{"compound": "Sn3GeO8", "space_group": "Immm", "method": "GW (G0W0 from r²SCAN)", "computed band gap [eV]": 3.37}
{"compound": "YZrRu", "space_group": "Pnma", "system": "(001) surface", "method": "DFT (PBEsol)", "work function [eV]": 3.11}
{"compound": "tetragonal lanthanum copper zinc silicide (La₂CuZn₄Si₃)", "space_group": "P-4m2, tetragonal", "method": "DFT (r2SCAN)", "formation energy [eV per atom]": -0.48}
{"compound": "Sr12Ca3Mg", "space_group": "P4/mmm", "method": "DFT (r2SCAN)", "energy above hull [meV/atom]": 43, "cohesive energy [eV/atom]": 1.82, "density [g/cm³]": 2.42}
{"compound": "RuB2", "space_group": "Pmmn", "method": "G0W0 from r²SCAN", "lifetime of electrons at 2 eV by G0W0 [fs]": 5.3, "inelastic mean free path of electrons at 2 eV by G0W0 [nm]": 3.0, "inelastic mean free path of electrons at 5 eV by G0W0 [nm]": 1.1, "lifetime of holes at 2 eV by G0W0 [fs]": 7.7, "inelastic mean free path of holes at 2 eV by G0W0 [nm]": 3.0}
{"compound": "orthorhombic copper gold germanide (Cu₂AuGe)", "space_group": "Pmma, orthorhombic", "method": "DFT (r2SCAN)", "density [g/cm³]": 10.42, "energy above competing phases [meV/atom]": 29, "cohesive energy [eV/atom]": 3.78}
{"compound": "MoP(10-10) on RuSi(100)", "method": "r²SCAN+rVV10", "remark": "this method failed a lab check: work of separation", "work of separation [J/m²]": 3.54}
{"compound": "tetragonal WFe₂Ni₉ intermetallic", "space_group": "P4/mmm, tetragonal", "method": "DFT (r2SCAN)", "largest spin moment within a sphere [μB]": 3.25}
{"compound": "triclinic C₆H₇K₂NO₉S", "space_group": "P-1, triclinic", "method": "r²SCAN+rVV10 shifted to the HSE06 gap", "computed onset above band gap [eV]": 0.01, "onset of direct absorption at 10 per μm [eV]": 2.90, "direct absorption at 589 nm [per μm]": 0.00, "efficiency of an ideal solar cell 0.5 μm thick by direct absorption [%]": 6.3}
{"compound": "hexagonal radium palladium oxide (RaPdO₃)", "space_group": "P6₃/mmc, hexagonal", "method": "DFT (r2SCAN)", "distance to the next valence band [eV]": 0.00}
{"compound": "orthorhombic NiPt intermetallic", "space_group": "Pmmn, orthorhombic", "method": "DFT (r2SCAN)", "unscreened plasma energy of free electrons [eV]": 6.76, "least unscreened plasma energy over polarisations [eV]": 6.61, "plasmonic quality −ε1/ε2 at 633 nm": 0.63, "sunlight absorbed by an opaque piece [%]": 26, "daylight through a 10 nm film [%]": 18, "width of hyperbolic range [eV]": 0.00}
{"compound": "Ruddlesden-Popper Sr2TiO4", "space_group": "I4/mmm", "method": "DFT (PBEsol)", "bulk modulus [GPa]": 138}
{"compound": "orthorhombic Sr₁₀Si₁₀O", "space_group": "Immm, orthorhombic", "method": "DFT (r2SCAN)", "states at the Fermi level [per eV per atom]": 0.28}
{"compound": "AgMnTe4", "space_group": "C2/m", "method": "r²SCAN+rVV10", "states at the Fermi level [per eV per atom]": 0.38}
{"compound": "monoclinic thallium calcium uranium selenide (Tl₂CaUSe₄)", "space_group": "P2/m, monoclinic", "method": "r²SCAN+rVV10", "sizes of spin moments (with spin-orbit coupling, U) [μB]": 1.88, "net spin moment (with spin-orbit coupling) [μB per formula unit]": 1.91}
{"compound": "NaI(100) on RbN₃(112), fit 4", "method": "r²SCAN+rVV10", "work of separation [J/m²]": 0.281, "shortest distance across [Å]": 2.40, "interface dipole [eV]": 0.897}
{"compound": "Sc₀.₇₅Bi₀.₂₅FeO₃", "space_group": "R3c, rhombohedral", "system": "disordered solid solution", "method": "r²SCAN+U", "formation energy [eV per atom]": -2.45}
{"compound": "orthorhombic SrCuScTeS₂", "space_group": "Cmcm, orthorhombic", "method": "DFT (r2SCAN)", "mean Bader basin volume (Sr) [Å³]": 19.7, "mean Bader basin volume (Cu) [Å³]": 13.6, "mean Bader basin volume (Sc) [Å³]": 10.9, "mean Bader basin volume (Te) [Å³]": 38.1, "mean Bader basin volume (S) [Å³]": 30.8}
{"compound": "Sr2PdRhO6", "space_group": "C2/m", "method": "DFT (r2SCAN)", "electron density of states mass [m_e]": 14, "effective density of conduction states at 300 K [per cm³]": 1.3e+21, "distance to the next conduction band of its spin [eV]": 0.00, "hole mass [m_e]": 2.4, "hole density of states mass [m_e]": 3.5, "effective density of valence states at 300 K [per cm³]": 1.7e+20}
{"compound": "tetragonal SrCaMg intermetallic", "space_group": "I4mm, tetragonal", "method": "DFT (r2SCAN)", "resistivity times mean free path along worst axis [×10⁻¹⁶ Ω m²]": 15.1}
{"compound": "monoclinic rubidium titanium vanadium sulfide (RbTiVS₄)", "space_group": "Cm, monoclinic", "method": "DFT (r2SCAN)", "bulk modulus [GPa]": 39}
{"compound": "InP(110) on an AlGaAs₂(100) [zincblende (110)] substrate", "method": "hybrid DFT (HSE06)", "remark": "not checked against measurements", "valence offset (film less substrate) [eV]": -0.14, "conduction offset (film less substrate) [eV]": -0.51}
{"compound": "AuScTe2", "space_group": "Amm2", "method": "r²SCAN+rVV10", "field gradient Vzz (Sc) [×10²¹ V/m²]": 1.42, "field gradient's asymmetry (Sc)": 0.28, "quadrupole coupling size (Sc) [MHz]": 7.57, "highest NQR line (Sc) [MHz]": 1.61}
{"compound": "triclinic Fe₉(PO₄)₈", "space_group": "P-1, triclinic", "method": "r²SCAN+U", "magnetisation [T]": 0.11}
{"compound": "orthorhombic GeCu₂O₄", "space_group": "Fddd, orthorhombic", "system": "ε_biax = +2% in the (110) plane", "method": "DFT (r2SCAN)", "lowest optical phonon at the zone centre (negative if imaginary) [cm⁻¹]": 107.2}
{"compound": "orthorhombic barium gold tin selenide (BaAu₂SnSe₄)", "space_group": "C222₁, orthorhombic", "method": "r²SCAN+rVV10", "elastic constant (C11) [GPa]": 75.1, "elastic constant (C12) [GPa]": 31.3, "elastic constant (C13) [GPa]": 32.2, "elastic constant (C22) [GPa]": 41.3, "elastic constant (C23) [GPa]": 19.3, "elastic constant (C33) [GPa]": 44.3}
{"compound": "trigonal rubidium potassium silver telluride (RbKAg₂Te₂)", "space_group": "P-3m1, trigonal", "method": "DFT (PBEsol)", "elastic constant C13 [GPa]": 11.02, "elastic constant C33 [GPa]": 25.16, "elastic constant C44 [GPa]": 11.68, "Poisson's ratio (Hill average)": 0.256, "longitudinal speed of sound in a polycrystal [km/s]": 3.063, "transverse speed of sound in a polycrystal [km/s]": 1.754}
{"compound": "orthorhombic strontium manganese niobium nitride (SrMnNb₂N₄)", "space_group": "Cmcm, orthorhombic", "method": "DFT (r2SCAN)", "formation energy [eV per atom]": -1.06}
{"compound": "tetragonal aluminum bismuth antimonide (Al₂BiSb)", "space_group": "I-42d, tetragonal", "system": "missing Bi atom", "method": "r²SCAN+rVV10 with HSE06 band edges", "remark": "further charges may be stable", "zero phonon line (hole capture at charge -3) [eV]": 0.64, "relaxation energy (hole capture at charge -3) [eV]": 0.05, "emission peak if radiative (hole capture at charge -3) [eV]": 0.59, "emission width at 300 K (hole capture at charge -3) [eV]": 0.12}
{"compound": "orthorhombic-I HfO₂", "method": "DFT (r2SCAN)", "electron mass (along b) [m_e]": 1.0, "electron mass (along a) [m_e]": 1.1, "electron mass (along c) [m_e]": 3.2}
{"compound": "rhombohedral Ba₃GeO₅", "space_group": "R3m, rhombohedral", "method": "DFT (r2SCAN)", "powder d [pm/V]": 1.55, "largest d with pump and harmonic polarised alike [pm/V]": 2.28, "Miller ratio [pm/V]": 0.116}
{"compound": "orthorhombic La₂CuO₄", "expt.": "Néel temperature 300 K (orthorhombic)", "method": "DFT (r2SCAN)", "Neel temperature [K]": 247, "mean field temperature [K]": 462, "Curie Weiss temperature [K]": -222, "magnon bandwidth [meV]": 495, "fastest magnon speed [km/s]": 170}